Calculations on AlPt5Sc4 [P4/mmm, tetragonal] with r2SCAN yield a formation energy of -1.2 eV/atom.
Calculations on CrFeSr2O8 [P-1, triclinic] with r2SCAN yield a formation energy of -2.2 eV/atom.
With vdW-DF3-opt2, we obtain for CsCl-type thallium monoiodide [Pm-3m, cubic] a formation energy of -0.6 eV/atom. In experiments on TlI (Cmcm), the formation enthalpy is -124.3 kJ/mol (298 K).
With PBEsol, we obtain for AlCuCo [Imma, orthorhombic] a formation energy of -0.1 eV/atom.
With r2SCAN, we obtain for Zn9Mg2Sr [R-3m, rhombohedral] a formation energy of -0.2 eV/atom.
Calculations on SnCuPd2 [P4/mmm, tetragonal] with r2SCAN+SOC yield a formation energy of -0.4 eV/atom.
With LDA, we obtain for zircon-type LuVO4 [I41/amd] a formation energy of -3.3 eV/atom.
With PBE+D3, we obtain for α-nickel sulphide (remark: D3 may have made this false) a formation energy of -0.4 eV/atom. As measured, it has a formation enthalpy of -92.8 kJ/mol, or -0.481 eV/atom (NiAs type, 298 K).
Calculations on AlAu4 [Cmmm, orthorhombic] with MS-B86bl (remark: doubtful: it includes the strain energy of another functional's geometry) yield a formation energy of -0.2 eV/atom.
With r2SCAN, we obtain for Pt2AuCu [P63/mmc] a formation energy of -0.1 eV/atom.
Calculations on CuMgCaGe2 [I-4m2, tetragonal] with r2SCAN yield a formation energy of -0.4 eV/atom.
Calculations on monticellite (calcium magnesium orthosilicate) [Pnma, orthorhombic] with HSE06+D3 yield a formation energy of -3.2 eV/atom. When it is measured, the formation enthalpy is -2251 kJ/mol, or -3.3329 eV/atom (monticellite, 298 K).
Calculations on BaCa2Ag9 [R-3m] with r2SCAN yield a formation energy of -0.2 eV/atom.
With r2SCAN, we obtain for Hf2PtGe [P21/m] a formation energy of -0.9 eV/atom.
Calculations on Zn2GeO4 [I-42m] with AM05 yield a formation energy of -1.6 eV/atom.
Calculations on yttrium heptatantalate [P-6c2, hexagonal] with r2SCAN yield a formation energy of -3.2 eV/atom.